Crystal & Symmetry & Theory & Result \\
\hline
RuV$_{10}$ & C2/m & r2SCAN & conventional cell volume (22 atoms) 290.3 Å³ \\
Cs3RbBr2I2 & R-3m & PBEsol & unit cell volume (hexagonal axes) 1178 Å³; number of formula units Z 3 \\
In$_3$Hg$_6$Nb$_2$Ta & Cmmm & r2SCAN & unit cell volume 548.9 Å³; number of atoms in the cell 24; volume per atom 22.87 Å³ \\
OsTlF$_6$ & R-3 & r2SCAN & volume of the conventional unit cell (hexagonal axes) 380.2 Å³; number of formula units Z 3 \\
BS & P-3m1 & r²SCAN+D3(BJ) & volume of the conventional unit cell 55.13 Å³; number of atoms in the cell 4 \\
Al$_5$In$_2$As$_6$Sb & R3m & r2SCAN & unit cell volume (hexagonal axes) 1059 Å³; number of atoms in the cell 42; volume per atom 25.22 Å³ \\
Y3Ag2In & P-3m1 & r2SCAN & unit cell volume (6 atoms) 148.7 Å³ \\
UB$_2$ & P6/mmm & r2SCAN & volume of the unit cell 33.42 Å³; number of formula units Z 1 \\
Be3WN4 & P-43m & r2SCAN & unit-cell volume (Z = 1) 71.44 Å³; volume per atom 8.930 Å³ \\
SnBa$_4$ & I4/m & PBEsol & unit cell volume (Z = 2) 491.6 Å³; volume per atom 49.16 Å³ \\
CoRu$_2$ & P-62m & LDA & cell volume (6 atoms) 72.16 Å³; volume per atom 12.03 Å³ \\
Rh$_8$HfMg$_3$ & P3m1 & MACE-MPA-0 (machine-learned potential) & unit cell volume 193.3 Å³; number of formula units Z 1; volume per atom 16.11 Å³ \\
W$_{12}$Y$_{11}$SiO$_{48}$ & P1 & HSE06 & unit cell volume 933.8 Å³; number of formula units Z 1 \\
InAl3Sb2As2 & R3m & PBEsol & unit cell volume (hexagonal axes, 24 atoms) 654.7 Å³; volume per atom 27.28 Å³ \\
Ga$_2$Au$_2$Y & I4/mmm & r2SCAN & unit cell volume (10 atoms) 195.7 Å³ \\
Si$_3$CO$_8$ & C2 & PBEsol & volume of the conventional unit cell 339.4 Å³; number of atoms in the cell 24 \\
VNb$_6$TaSe$_4$ & I4mm & rVV10 & cell volume V (24 atoms) 466.9 Å³ \\
BiTlS$_2$ & R3m & BEEF-vdW & conventional cell volume (hexagonal axes) 347.5 Å³; number of atoms in the cell 12; volume per atom 28.96 Å³ \\
CuAuMn & I4mm & PET-OMat-S (machine-learned potential) & unit cell volume (Z = 2) 88.45 Å³; volume per atom 14.74 Å³ \\
PtP$_2$Br$_8$ & C2/m & r²SCAN+rVV10 & cell volume V 713.2 Å³; number of formula units Z 2; volume per atom 32.42 Å³ \\
Fe$_2$CsP$_2$ & I4/mmm & r2SCAN & unit cell volume 204.3 Å³; number of formula units Z 2 \\
In$_2$AgCuNi$_2$ & Amm2 & PBEsol & cell volume V 203.7 Å³; number of atoms in the cell 12; volume per atom 16.98 Å³ \\
ZnAsS$_3$ & C2/m & rVV10 & cell volume (20 atoms) 431.5 Å³; volume per atom 21.57 Å³ \\
TiAl3-type Pt$_3$V & - & r2SCAN & unit cell volume (8 atoms) 118.1 Å³ \\